Calculated properties

LaNdCu2O4 (P-3m1, trigonal) by r²SCAN → unit-cell volume 141.3 Å³, number of atoms in the cell 8, volume per atom 17.66 Å³
ScIn3O6 (R3, rhombohedral) by SevenNet-l3i5 (machine-learned potential) → unit cell volume (hexagonal axes) 388.1 Å³, number of atoms in the cell 30
Ba3Y2O6 (I4/mmm) by GGA-PBEsol → cell volume 401.9 Å³, number of formula units Z 2
Na4TlSe (Cmcm, orthorhombic) by GGA-PBE → unit cell volume (Z = 4) 677.5 Å³
Fe4CoNi (P2/m, monoclinic) by MEAM (force field) → volume of the conventional unit cell (6 atoms) 69.91 Å³, volume per atom 11.65 Å³
LiFeCrO4 (Pnma, orthorhombic) by r2SCAN+U → unit cell volume 293.7 Å³, number of atoms in the cell 28
GeGa2S4 (C2/m, monoclinic) by GGA-PBEsol → unit-cell volume (14 atoms) 269.2 Å³, volume per atom 19.23 Å³
Sn5Ge5Si2 (Cm, monoclinic) by GGA-PBE → unit-cell volume 672.6 Å³, number of atoms in the cell 24
In2PAs (P-4m2) by LDA → volume of the conventional unit cell (4 atoms) 105.0 Å³
RbFeSi3O8 (P-1, triclinic) by r2SCAN+U → cell volume (26 atoms) 391.6 Å³
CaIrGa4 (Pmma, orthorhombic) by r²SCAN → conventional cell volume (12 atoms) 219.6 Å³
europium(II) fluoride bromide (EuBrF) (Pnma, orthorhombic) by r²SCAN → unit-cell volume 272.5 Å³, number of formula units Z 4, volume per atom 22.71 Å³
Sr2CaAuN (P4/mmm, tetragonal) by r2SCAN+rVV10 → conventional cell volume (5 atoms) 126.7 Å³
GeSi3 (P3m1, trigonal) by PET-OMat-S (machine-learned potential) → unit cell volume 84.59 Å³, number of formula units Z 1, volume per atom 21.15 Å³
Zn3AlSb3 (P-4m2, tetragonal) by r2SCAN+rVV10 → unit-cell volume 1451 Å³, number of formula units Z 8, volume per atom 25.91 Å³
HfHgO3 (R32) by GGA-PBEsol → conventional cell volume (hexagonal axes) 444.3 Å³, number of atoms in the cell 30
Co4NiSi10 (C2/m, monoclinic) by PET-OMat-S (machine-learned potential) → unit cell volume 385.2 Å³, number of formula units Z 2
W4Si7Ge (Imm2) by HSE → volume of the unit cell 325.4 Å³, number of formula units Z 2, volume per atom 13.56 Å³
In2GeS (I-42d, tetragonal) by HSEsol → unit-cell volume 431.4 Å³, number of atoms in the cell 16, volume per atom 26.96 Å³
Nb3TaMo4 (P4/mmm, tetragonal) by r2SCAN+rVV10 → cell volume V 132.3 Å³, number of formula units Z 1, volume per atom 16.54 Å³
L21 LuAu2In by PET-OMat-S (machine-learned potential) → conventional cell volume 328.3 Å³, number of atoms in the cell 16
CoNi2Al2 (I4/mmm, tetragonal) by EAM (force field) (remark: doubtful: it relaxed to a cell whose proportions differ from the given one's by over 8%) → cell volume 107.9 Å³, number of atoms in the cell 10, volume per atom 10.79 Å³
CsH2N (Cm) by vdW-DF2 → unit cell volume (Z = 2) 158.9 Å³
Sr24Sb8Po(BO2)(BO3)7 (Amm2, orthorhombic) by r²SCAN → unit cell volume 2828 Å³, number of atoms in the cell 128, volume per atom 22.09 Å³